First-principles data

[HSE06] hexagonal La₂O₃, Al-on-La substitution neighboring a vacant O site (AlLa–VO) (remark: another spin is within 0.1 eV): defect magnetic moment μ in the q = -2 state = 2 μB
[HSE06] α-Al₂O₃, C-on-Al substitution neighboring an O interstitial (C_Al–Oᵢ) (remark: C_Al–O_i(-7) is lower with its parts further apart; the host may rearrange around C_Al–O_i(-7); some electrons of C_Al–O_i(-7) may be the host's own; C_Al–O_i(-7) may not be converged): defect magnetic moment μ in the q = -7 state = 0 μB
[HSE06] Al1 N1, Sc-on-Al substitution neighboring an Y-on-Al substitution (ScAl–YAl): defect magnetic moment μ in the q = +1 state = 1 μB, defect magnetic moment μ in the q = 0 state = 0 μB, defect magnetic moment μ in the q = -1 state = 1 μB
[HSE06] 4H-SiC, C-on-Si antisite neighboring a Ga-on-Si substitution (CSi–GaSi): defect magnetic moment μ in the q = 0 state = 1 μB, defect magnetic moment μ in the q = -1 state = 0 μB
[HSE06] Hf1 O4 Zr1 (space group Pc, No. 7), W-on-Hf substitution neighboring an Y-on-Zr substitution (WHf–YZr), an ordered alloy (remark: some electrons of W_Hf–Y_Zr(-7) may be the host's own; W_Hf–Y_Zr(-7) may not be converged): defect magnetic moment μ in the q = -7 state = 0 μB
[HSE06] α-quartz SiO₂ (space group P3₂21, No. 154), Ge-on-Si substitution neighboring a Sn-on-Si substitution (GeSi–SnSi): defect magnetic moment μ in the q = 0 state = 0 μB, defect magnetic moment μ in the q = -1 state = 1 μB
[HSE06] Ge, monovacancy neighboring interstitial H (Va_Ge–Hᵢ): defect magnetic moment μ in the q = 0 state = 1 μB, defect magnetic moment μ in the q = -2 state = 1 μB, defect magnetic moment μ in the q = -3 state = 0 μB
[HSE06] Ga1 N1, As-on-N substitution neighboring a Ca-on-Ga substitution (AsN–CaGa) (remark: As_N–Ca_Ga(+4) can rearrange into a lower defect; As_N–Ca_Ga(+4) may not be converged; As_N–Ca_Ga can rearrange into a lower defect; the host may rearrange around As_N–Ca_Ga(+4)): defect magnetic moment μ in the q = +4 state = 1 μB
[HSE06] molybdenite (MoS₂) (space group P6₃/mmc, No. 194), vacant Mo site neighboring interstitial H (Va_Mo–Hᵢ): defect magnetic moment μ in the q = 0 state = 1 μB
[HSE06] cubic Y₂O₃ (space group Ia3̄, No. 206), interstitial H (Hᵢ): defect magnetic moment μ in the q = +1 state = 0 μB, defect magnetic moment μ in the q = -1 state = 0 μB
[HSE06] β-Ga₂O₃, C-on-O substitution neighboring a F-on-O substitution (CO–FO) (remark: the host may rearrange around C_O–F_O(+3)): defect magnetic moment μ in the q = +3 state = 0 μB
[HSE06] ferroelectric orthorhombic HfO₂, Si-on-Hf substitution neighboring a Si-on-Hf substitution (SiHf–SiHf) (remark: the host may rearrange around Si_Hf–Si_Hf(+2)): defect magnetic moment μ in the q = +2 state = 2 μB
[HSE06] Ga1 P1, Si-on-Ga substitution neighboring a vacant Ga site (SiGa–VGa) (remark: Si_Ga–v_Ga can rearrange into a lower defect; another spin is within 0.1 eV): defect magnetic moment μ in the q = +1 state = 3 μB, defect magnetic moment μ in the q = 0 state = 2 μB
[HSE06] baddeleyite (ZrO₂), F-on-O substitution neighboring interstitial F (F_O–Fᵢ) (remark: F_O–F_i(+2) can rearrange into a lower defect; F_O–F_i can rearrange into a lower defect): defect magnetic moment μ in the q = +2 state = 2 μB
[HSE06] O1 Zn1, Na-on-Zn substitution neighboring interstitial H (Na_Zn–Hᵢ): defect magnetic moment μ in the q = 0 state = 0 μB
[HSE06] bixbyite In2O3 (space group Ia-3), Sn on In's site next to interstitial O: defect magnetic moment μ in the q = +1 state = 0 μB
[HSE06] Si, substitutional Bi atom neighboring a substitutional N atom (BiSi–NSi): defect magnetic moment μ in the q = 0 state = 0 μB
[HSE06] Si2N2O (space group Cmc21), interstitial H: defect magnetic moment μ in the q = +1 state = 0 μB, defect magnetic moment μ in the q = -1 state = 0 μB
[HSE06] Ca1 F2 (space group Fm3̄m, No. 225), O-on-F substitution (OF): defect magnetic moment μ in the q = 0 state = 1 μB, defect magnetic moment μ in the q = -1 state = 0 μB
[HSE06] Hf1 O4 Si1 (space group I4₁/amd, No. 141), N-on-O substitution neighboring a P-on-Si substitution (NO–PSi) (remark: N_O–P_Si(+6) may not be converged; the host may rearrange around N_O–P_Si(+6)): defect magnetic moment μ in the q = +6 state = 0 μB
[HSE06] 2H-WSe₂ (space group P6₃/mmc, No. 194), P-on-Se substitution neighboring a Ta-on-W substitution (PSe–TaW): defect magnetic moment μ in the q = 0 state = 0 μB, defect magnetic moment μ in the q = -1 state = 1 μB, defect magnetic moment μ in the q = -2 state = 0 μB
[HSE06] zinc-blende InP (space group F-43m), Sn on In's site next to interstitial H: defect magnetic moment μ in the q = +2 state = 0 μB, defect magnetic moment μ in the q = 0 state = 0 μB
[HSE06] alpha-quartz GeO2 (space group P3121), Al on Ge's site next to F on O's site: defect magnetic moment μ in the q = +1 state = 1 μB, defect magnetic moment μ in the q = 0 state = 0 μB
[HSE06] cubic Sc₂O₃ (space group Ia3̄, No. 206), N-on-O substitution neighboring a vacant Sc site (NO–VSc): defect magnetic moment μ in the q = +4 state = 0 μB, defect magnetic moment μ in the q = +2 state = 0 μB, defect magnetic moment μ in the q = +1 state = 1 μB, defect magnetic moment μ in the q = 0 state = 2 μB, defect magnetic moment μ in the q = -3 state = 1 μB, defect magnetic moment μ in the q = -4 state = 0 μB